First-principles data

Ti₇W₆O₃₀ (P1) was studied in r2SCAN+U, where its elastic stiffness constant C24 equals -8.1 GPa, its elastic stiffness constant C25 equals 3.9 GPa, its elastic stiffness constant C26 equals 0.0 GPa, its elastic stiffness constant C34 equals -0.8 GPa, its elastic stiffness constant C35 equals -1.2 GPa and its elastic stiffness constant C36 equals -1.4 GPa.